DFT results

La<sub>3</sub>Ge<sub>4</sub> (lanthanum germanide) in Cmcm | r2SCAN | Ge–Ge nearest-neighbor distance: 2.60 angstrom | minimum La–Ge interatomic distance: 3.12 angstrom